When O vacancy in Zn4V2O9 [P21] (site 2a at 0.01 0.18 0.08) is calculated with r²SCAN with HSE06 band edges (remark: further charges may be stable), the transition level above valence band (+2/+1) is 2.56 eV and the transition level below conduction band (+2/+1) is 1.43 eV.